Calculations on Pd$_{5}$SrGe$_{2}$ (Immm) with r²SCAN yield a plasma frequency along the a axis of 3.2 eV, a plasma frequency along the b axis of 5.4 eV and a ħω_p,c of 3.4 eV.
With r2SCAN+rVV10, we obtain for Tl3OBr (P63/mmc) an average electron effective mass of 0.28 m₀.
Calculations on TlS (thallium monosulfide) (R$\bar{3}$m) with r2SCAN+rVV10 yield a rigidity modulus of 13.9 GPa, a Young's modulus of 38.3 GPa, a Poisson ratio (ν) of 0.37, a density ρ of 7.94 g/cc, a bulk modulus of elasticity of 49.0 GPa and a universal elastic anisotropy index of 0.14. Experimentally, it has a bulk modulus of 47.5 GPa (α-NaFeO2 type (TlS II), polycrystal, 298 K, high-pressure X-ray diffraction). Experimentally, TlS (tetragonal, I4/mcm) has a density of 7.61 g/cm³.
With r2SCAN+rVV10, we obtain for LaBaS$_{2}$ (R$\bar{3}$m) an average partial charge on barium by Bader partitioning of 1.29 e, an average partial charge on lanthanum by Bader partitioning of 1.72 e and an average partial charge on sulfur by Bader partitioning of -1.51 e.
With r2SCAN+U shifted to the HSE06 gap, we obtain for Bi5MnFe4O15 (P1) a calculated optical absorption onset relative to E$_{g}$ of 0.57 eV, a lowest photon energy with direct absorption coefficient α$_{dir}$ ≥ 10 μm⁻¹ of 3.63 eV, an α$_{dir}$(589 nm) of 0.00 per μm and an ideal solar cell efficiency for a 0.5 μm thick absorber with direct absorption only of 3.4 %.
Calculations on Mg$_{2}$Pb$_{3}$S$_{5}$ (I4/mmm) (at the lattice parameters of Pb$_{3}$Cd$_{2}$S$_{5}$) with HSE06 yield a calculated lowest direct band-gap energy E$_{dir}$ of 1.294 eV.
Calculations on Heusler MnRh$_{2}$Si with r²SCAN yield an average partial charge on rhodium by Bader partitioning of -0.72 e, an average partial charge on manganese by Bader partitioning of 0.89 e and an average partial charge on silicon by Bader partitioning of 0.54 e.
Calculations on GaAlY$_{2}$O$_{4}$S$_{2}$ (I4mm) with WC yield a m$_{h}$* (harmonic average over directions) of 0.736 m₀ and an enthalpy of mixing ΔH$_{mix}$ from the P4mm end members YAlO$_{2}$S and YGaO$_{2}$S of 3.598 meV/atom.
Calculations on NbTi$_{2}$CN$_{2}$ (I4mm) with PBEsol yield a D(E) averaged from about 0.4 eV below to about 0.4 eV above E$_{F}$ of 0.345 states/eV per atom.
With r²SCAN, we obtain for W$_{2}$NaK$_{3}$O$_{8}$ (C2/c) an elastic tensor component C$_{46}$ of -3.8 GPa.
Calculations on chalcopyrite CdSiAs2 (I-42d) (start: r²SCAN) with GW (G0W0@r2SCAN) yield a calculated energy band gap of 1.6 eV. As measured, CdSiAs2 (I-42d) has a band gap of 1.6 eV (chalcopyrite, 298 K).
Calculations on Dy$_{2}$SrO$_{4}$ (Pnma) (calculated at 600 K) with r²SCAN yield a 100 × F$_{cubic}$/F$_{harmonic}$ at classical thermal displacements of 22, a percent of heat-carrying phonon scattering due to four-phonon processes of 16 and a 100 × κ$_{C}$/(κ$_{P}$ + κ$_{C}$) of 24.
Calculations on Fe on the Li site in LiSi$_{2}$N$_{3}$ (Cmc2$_{1}$) (at the defect's most favorable μ limit) with r2SCAN with HSE06 band edges yield a formation energy in the +3 charge state with the Fermi level at the valence band maximum of -2.31 eV, a formation energy in the +2 charge state with the Fermi level at the valence band maximum of -2.60 eV, a formation energy in the +1 charge state with the Fermi level at the valence band maximum of -1.49 eV, a formation energy in the 0 charge state with the Fermi level at the valence band maximum of 2.29 eV, a formation energy in the -1 charge state with the Fermi level at the valence band maximum of 7.14 eV and a formation energy in the -2 charge state with the Fermi level at the valence band maximum of 12.86 eV.
Calculations on GaAl$_{3}$In$_{4}$O$_{12}$ (P$\bar{1}$) with r2SCAN+rVV10 yield a calculated lowest direct band-gap energy E$_{dir}$ of 3.102 eV.
Calculations on Ca4TeS3 (R3m) with G0W0 with spin-orbit coupling yield a calculated energy band gap of 3.5 eV.
Calculations on Cu5O(PO4)3 (P21/m) with r²SCAN yield a density ρ of 4.22 g/cc.
With r²SCAN, we obtain for Ti3Ga4 (I4/mmm) a g(E$_{F}$) of 0.70 per eV per atom.
With r²SCAN, we obtain for Cr$_{4}$W$_{3}$V (P4/mmm) a real part of the dielectric function at 633 nm of 5.6 and an optical dielectric constant (imaginary part, 633 nm) of 36.
With r2SCAN+U, we obtain for Cu$_{6}$LuLa$_{7}$O$_{21}$ (R$\bar{3}$) a highest magnetic moment on any atom of 0.83 μB and a net magnetization of 0.00 T.
With r2SCAN+U, we obtain for Fe$_{5}$CuO$_{8}$ (F$\bar{4}$3m) (calculated at 600 K) a 100 × F$_{cubic}$/F$_{harmonic}$ at classical thermal displacements of 25, a percent of heat-carrying phonon scattering due to four-phonon processes of 16 and a 100 × κ$_{C}$/(κ$_{P}$ + κ$_{C}$) of 14.
Calculations on SnCu$_{2}$CaS$_{4}$ (I$\bar{4}$2m) with r²SCAN yield an E$_{hull}$ of 93 meV/atom, a cohesion energy of 3.97 eV/atom, a density ρ of 3.87 g/cc and a DFT+SOC formation energy of -0.851 eV/atom.
With r2SCAN+rVV10, we obtain for Al$_{2}$Sr$_{5}$As$_{6}$ (Pbam) (calculated at 600 K) a frequency at which the normalised accumulated lattice thermal conductivity reaches 50% of 43 cm-1 and a frequency at which the normalised accumulated lattice thermal conductivity reaches 90% of 117 cm-1.
With r²SCAN, we obtain for La4O4S3 (Amm2) an E$_{hull}$ of 1 meV/atom, a cohesion energy of 6.42 eV/atom and a density ρ of 5.38 g/cc.
Calculations on MgB$_{2}$O$_{4}$ (magnesium metaborate) (C2/c) (calculated at 300 K) with r²SCAN yield a lattice contribution to the thermal conductivity along a within one grain of size 100 nm of 10 W/m-K, a b-axis lattice thermal conductivity of a single 100 nm grain of 14 W/m-K and a c-axis lattice thermal conductivity of a single 100 nm grain of 20 W/m-K.